{"compound": "C18H14O2S2", "space_group": "P-1", "system": "at 1 GPa", "method": "HSE06+D3(BJ)", "calculated smallest valence-to-conduction band gap at the same k-point [eV]": 1.584, "m_h* (harmonic average over directions) [m₀]": 1.459}